Computed values

r²SCAN+rVV10 predicts that C₂₄H₄₀O₆ (P1̄, #2) has a VB1–VB2 splitting of 0.32 eV.

r²SCAN+rVV10 with HSE06 band edges gives a hydrogen interstitial defect (Hᵢ) in WOF₄ (I4, #79) (remark: further charges may be stable) a (1+/0) donor level above the valence band of 3.93 eV and a (1+/0) donor level below the conduction band of 2.35 eV.